Ta<sub>Ti</sub> in trigonal ZrTi<sub>2</sub>Te<sub>6</sub> [#162] (1-in-6 replacement) was studied in r2SCAN-L (remark: doubtful: it includes the strain energy of another functional's geometry), where its energy of substitution equals 1.27 eV.
Within r²SCAN, a vanadium-on-Nb substitution in layered lithium niobite (1-in-8 replacement) is found to have an energy of substitution of 0.32 eV.
As<sub>Te</sub> (next to 3 Sc) in trigonal Sc<sub>2</sub>GeSb<sub>2</sub>Te<sub>7</sub> [#164] (1-in-21 replacement) was studied in PET-OMAD-S (machine-learned potential) (remark: doubtful: it includes the strain energy of another functional's geometry), where its energy of substitution equals 1.06 eV.
Ge<sub>Ga</sub> (next to 1 Ga and 3 Se) in trigonal InGa<sub>3</sub>Se<sub>2</sub>S<sub>2</sub> [#164] (1-in-18 replacement) was studied in r2SCAN+D3(BJ), where its energy of substitution equals 2.01 eV.
Zr<sub>Ca</sub> in tetragonal CaLa<sub>5</sub> [#123] (1-in-4 replacement) was studied in r2SCAN+SOC, where its energy of substitution equals 0.84 eV.
Within mBEEF, Cd<sub>Li</sub> in tetragonal LiNi<sub>2</sub>P<sub>2</sub> [#139] (1-in-5 replacement) (remark: doubtful: it includes the strain energy of another functional's geometry) is found to have an energy of substitution of 1.95 eV.
Within AM05, In<sub>Sn</sub> in antiperovskite Y<sub>3</sub>SnC (1-in-8 replacement) (remark: doubtful: it includes the strain energy of another functional's geometry) is found to have an energy of substitution of 0.47 eV.
Within PBEsol, P<sub>N</sub> (next to 2 Ga and 2 In) in orthorhombic ordered In<sub>0.2</sub>Ga<sub>0.8</sub>N [#44] (1-in-15 replacement) is found to have an energy of substitution of 1.80 eV.
Ge<sub>Si</sub> (6-fold site) in rhombohedral BaAu<sub>6</sub>Si<sub>8</sub> [#148] (1-in-16 replacement) was studied in HSE06, where its energy of substitution equals 0.18 eV.
Within PET-OMat-S (machine-learned potential), W<sub>Cr</sub> (8-fold site) in tetragonal Mo<sub>4</sub>Cr<sub>3</sub> [#139] (1-in-15 replacement) is found to have an energy of substitution of 0.03 eV.
Ag<sub>Bi</sub> in trigonal Ni<sub>2</sub>In<sub>2</sub>Bi [#156] (1-in-6 replacement) was studied in r²SCAN (remark: doubtful), where its energy of substitution equals -0.73 eV.
Within r²SCAN, Nb<sub>Mo</sub> (site 1 of 3) in trigonal Ta<sub>2</sub>Mo<sub>3</sub>C<sub>2</sub>N<sub>3</sub> [#156] (1-in-12 replacement) is found to have an energy of substitution of -1.20 eV.
Within r²SCAN, Bi<sub>Hf</sub> (site 1 of 3) in monoclinic Hf<sub>3</sub>SnO<sub>8</sub> [#3] (1-in-6 replacement) (remark: doubtful) is found to have an energy of substitution of 8.78 eV.
Within vdW-DF2, S<sub>O</sub> in trigonal CaZrTeO<sub>6</sub> [#149] (1-in-18 replacement) (remark: doubtful: it includes the strain energy of another functional's geometry) is found to have an energy of substitution of 3.06 eV.
Within BEEF-vdW, Ge substituting for Pd in L12 PdCu3 [Pm-3m] (1 in 8) is found to have an energy of substitution of 0.35 eV.
Sn<sub>In</sub> (next to 11 Au and 1 In) in monoclinic Au<sub>8</sub>In<sub>3</sub> [#12] (1-in-9 replacement) was studied in HSE06 (remark: doubtful: it includes the strain energy of another functional's geometry), where its energy of substitution equals 0.48 eV.
Na<sub>Si</sub> in orthorhombic Mg<sub>2</sub>SiO<sub>4</sub> (magnesium orthosilicate) [#36] (1-in-6 replacement) was studied in MACE-MPA-0 (machine-learned potential), where its energy of substitution equals 7.86 eV.
Sb substituting for Bi (site 1 of 2) in La8SnBi4Te3 [R-3m] (1 in 8) was studied in vdW-DF3-opt1 (remark: doubtful: it includes the strain energy of another functional's geometry), where its energy of substitution equals -0.37 eV.
Bi<sub>Te</sub> (next to 4 Ge and 2 Sn) in monoclinic Sn<sub>3</sub>Ge<sub>3</sub>Se<sub>4</sub>Te<sub>2</sub> [#8] (1-in-6 replacement) was studied in LDA (remark: doubtful), where its energy of substitution equals 0.97 eV.
Within HSE06, Sc<sub>Ti</sub> in rhombohedral TiW<sub>6</sub> [#166] (1-in-4 replacement) is found to have an energy of substitution of 1.33 eV.
Re<sub>Mo</sub> in tetragonal MoPt<sub>3</sub> [#123] (1-in-9 replacement) was studied in MACE-MPA-0 (machine-learned potential), where its energy of substitution equals 0.52 eV.
Ni<sub>Al</sub> in orthorhombic CuHg<sub>2</sub>AlTe<sub>4</sub> [#31] (1-in-4 replacement) was studied in r2SCAN+rVV10 (remark: doubtful), where its energy of substitution equals 1.71 eV.
Within PBEsol, Hf<sub>Y</sub> in tetragonal CaYIn<sub>6</sub> [#123] (1-in-4 replacement) is found to have an energy of substitution of 1.45 eV.
Within PET-OMat-S (machine-learned potential), Mn substituting for W (6-fold site) in Zr3W3Al2C4 [P-3m1] (1 in 12) is found to have an energy of substitution of 0.82 eV.